Tb2Ni3In4Ga5 in Cmcm
functional: DFT-PBE
unit cell volume (Z = 4): 1033 Å³

CaTcH8 in I4mm
functional: DFT-r2SCAN
unit cell volume: 174.6 Å³
number of formula units Z: 2

aluminum iodide in P2_1/c
functional: PBE+D3
unit cell volume: 646.6 Å³
number of formula units Z: 4
volume per atom: 40.41 Å³

wurtzite ZnO in P63mc
functional: DFT-r2SCAN
unit cell volume (Z = 2): 47.51 Å³

AlZn2LiSe4 in I-4
functional: DFT-r2SCAN
unit cell volume (Z = 2): 363.8 Å³

Si4C in Cm
functional: DFT-r2SCAN
unit cell volume: 318.3 Å³
number of atoms in the cell: 20

Au3Sc2P4 in Cm
functional: r²SCAN+rVV10
unit cell volume (144 atoms): 3011 Å³
volume per atom: 20.91 Å³

Zr2OF5 in I4/mmm
functional: BEEF-vdW
unit cell volume (Z = 2): 297.4 Å³
volume per atom: 18.59 Å³

PbRb4P2 in R-3m
functional: DFT-PBEsol
unit cell volume (hexagonal axes, 21 atoms): 880.0 Å³

Co4V3NbSi4 in Pm
functional: DFT-r2SCAN
unit cell volume (Z = 1): 145.7 Å³
volume per atom: 12.14 Å³

NbScS2 in P6_3/mmc
functional: DFT-r2SCAN
unit cell volume: 131.6 Å³
number of formula units Z: 2

Al2Ga4SbAs5 in C2
functional: HISS
unit cell volume (24 atoms): 458.9 Å³